DFT results

We ran r²SCAN on Cu2Sn2Th (space group P4/nmm) and found that its volume of the unit cell is 207.8 Å³ and its number of atoms in the cell is 10.

When YbAgGe (space group P-62m) is calculated with vdW-DF3-opt2, the volume of the unit cell (Z = 3) is 183.3 Å³.

When CsHf4Sc10Te24 (space group C2/m) is calculated with r²SCAN+rVV10, the volume of the unit cell (Z = 2) is 2620 Å³.

When MnNiP4 (space group P2/m) is calculated with SevenNet-l3i5 (machine-learned potential), the volume of the unit cell (Z = 1) is 80.07 Å³.

When BiI2LaO2 (space group P4mm) is calculated with SCAN, the volume of the unit cell (Z = 1) is 157.0 Å³.

When GeMn2 (space group P63/mmc) is calculated with WC, the volume of the unit cell is 73.44 Å³ and the number of formula units Z is 2.

We ran LDA on CrCu2NZn (space group P4/mmm) and found that its volume of the unit cell is 53.98 Å³ and its number of formula units Z is 1.

When CeCoF8Na2 (space group P2/m) is calculated with r²SCAN+U, the volume of the unit cell is 154.0 Å³ and the number of atoms in the cell is 12.